DFT results

According to DFT-r2SCAN, Y6FePd2 (space group P21/c) has a unit-cell volume (18 atoms) of 472.9 Å³ and a volume per atom of 26.27 Å³.

At the HSEsol level, rhombohedral AlIn₄NSb₄ (space group R3m, No. 160) shows a unit cell volume (hexagonal axes) of 872.1 Å³ and a number of atoms in the cell of 30.

According to DFT-r2SCAN, orthorhombic V₂TiSi₆ (space group C222, No. 21) has a unit-cell volume of 233.3 Å³ and a number of atoms in the cell of 18.

According to DFT-r2SCAN, tetragonal BiMgSrH (space group P4/nmm, No. 129) has a volume of the unit cell (8 atoms) of 193.5 Å³.

At the revPBE level, BaTaO3 (space group Pm-3m) shows a unit-cell volume of 71.05 Å³, a number of formula units Z of 1 and a volume per atom of 14.21 Å³.

According to r2SCAN+SOC, BaMg2Ge2 (space group I4/mmm) has a unit cell volume (10 atoms) of 247.4 Å³ and a volume per atom of 24.74 Å³.

At the PBE+D3(BJ) level, monoclinic Mo₂WS₆ (space group Cm, No. 8) shows a conventional cell volume of 310.3 Å³ and a number of formula units Z of 2.

According to DFT-PBEsol, rhombohedral CrIn₆O₁₂ (space group R-3, No. 148) has a unit cell volume (hexagonal axes, 57 atoms) of 680.7 Å³.

At the MS2 level, hexagonal Pd₂ThH₂ (space group P6/mmm, No. 191) shows a volume of the unit cell of 66.25 Å³ and a number of formula units Z of 1.

At the DFT-r2SCAN level, tetragonal Ir₆ZrPa (space group P4/mmm, No. 123) shows a unit cell volume (Z = 1) of 128.9 Å³.

At the r2SCAN+U level, rhombohedral bismuth ferrite shows a volume of the unit cell (hexagonal axes) of 375.9 Å³ and a number of formula units Z of 6.

According to DFT-PBEsol, monoclinic Ba₂SiO₂S₂ (space group P2₁/m, No. 11) has a cell volume V of 297.9 Å³ and a number of atoms in the cell of 14.

According to DFT-PBEsol, monoclinic Bi₂SnAs₂S₇ (space group Cm, No. 8) has a volume of the conventional unit cell of 534.9 Å³ and a number of formula units Z of 2.

According to MACE-MPA-0+D3(BJ) (machine-learned potential), cubic mercuric fluoride (space group Fm-3m, No. 225) has a volume of the unit cell (12 atoms) of 179.2 Å³ and a volume per atom of 14.93 Å³.

According to DFT (LDA), rhombohedral Pt₃MgO₈ (space group R-3m, No. 166) has a unit cell volume (hexagonal axes) of 407.7 Å³ and a number of formula units Z of 3.

According to DFT-r2SCAN, orthorhombic Pd₂K₅As₂ (space group Cmcm, No. 63) has a volume of the unit cell (36 atoms) of 1072 Å³.